Computed values

Crystal; Space group; Theory; Abbe coefficient
orthorhombic LiLuTiO4; Pnma, no. 62; r2SCAN with independent particles and HSE06's gap; 27.5